We ran DFT (r2SCAN) on ZnAl2SnN4 in I-4 and found that its ΔEf is -0.8 eV atom⁻¹.

We ran DFT (r2SCAN) on Lu5MgAl5SiO18 in P21 and found that its ΔEf is -3.5 eV atom⁻¹.